Simulation summary

crystal, space group, theory, bulk modulus [GPa], experiment
MgN4Ti3, "Cmmm, #65", r2SCAN, 261, -
S3Ta2, "P2_1/m, #11", PET-OMAD-S (machine-learned potential), 106, -
Tm2O2S, P-3m1, r2SCAN, 139, -
Ag2Cr3S8Ta, "P222_1, #17", r2SCAN, 81, -
Cu3In3S4Se2, "P-4m2, #115", r2SCAN, 70, -
Ag3Li2O6Pu, "C2/m, #12", r2SCAN, 77, -
CuHf2Si4, "Cmcm, #63", r2SCAN, 140, -
AcBrS, "P4/nmm, #129", PBEsol, 51, -
HgO14Pb3Ru4, "R-3m, #166", PBEsol, 171, -
Ca2Se4Zr, "Pbam, #55", r2SCAN+rVV10, 55, -
CNb2Sb MAX phase, -, HSE06, 191, -
Ag8B7C32N32Ta, "R3, #146", r2SCAN, 13, -
C3Cr2V2, "Cmcm, #63", r2SCAN, 249, -
C5HfZr5, "C2/m, #12", r2SCAN, 204, -
Au2InNi, "I4/mmm, #139", HSE06, 139, -
C2MoN2Ti3, "P4mm, #99", PET-OMAD-S (machine-learned potential), 267, -
rutile zinc fluoride, -, LDA, 128, "bulk modulus 105.15 GPa (rutile, 296 K, adiabatic, Hill average from single-crystal elastic constants, ultrasonic pulse)"
Sc3ZrO6, P21/m, r2SCAN, 200, -
S7SeZn8, "Pmn2_1, #31", r2SCAN+rVV10, 79, -
ScMg2Rh3, P-3m1, r2SCAN, 136, -
Ag5LaMg7, "Imm2, #44", r2SCAN, 60, -
In4AsP3, Cm, PBEsol, 64, -
Sr3Ag2As4, C2/m, r2SCAN+rVV10, 52, -
La5Mo4O16, "P1, #1", r2SCAN+U, 139, -